According to PBE, RhCo2 in P-3m1 has a total magnetic moment per formula unit of 4.07 μB.
At the r2SCAN level, wurtzite-stannite MnCu2GeSe4 shows a total magnetic moment per formula unit of 0.00 μB.
According to r2SCAN, Ba5Zn2In in I4/mcm has a total magnetic moment per formula unit of 0.22 μB.
According to rev-vdW-DF2, Rb4SeS in P4/mmm has a total magnetic moment per formula unit of 0.00 μB.